Bi1 C2 Hf4 In1 (P6̄m2, hexagonal) by r²SCAN → Drude plasma frequency 4.40 eV, root mean square (RMS) electron velocity on the Fermi surface 7.27 ×10⁵ m/s, electrical resistivity times electron MFP 18.8 ×10⁻¹⁶ Ω m², lowest Drude plasma frequency 1.82 eV, max. plasma freq. 5.23 eV, electrical resistivity times electron mean free path (ρ·λ) for transport along the best axis 13.5 ×10⁻¹⁶ Ω m²